LaY3Mn4Si4 (P4mm) by r2SCAN+rVV10 -> plasma frequency along a 0.96 eV, plasma frequency along b 0.96 eV, plasma frequency along c 0.88 eV, highest plasma frequency of any direction 0.96 eV, excess of the majority spin's squared plasma frequency over the minority's 0 eV²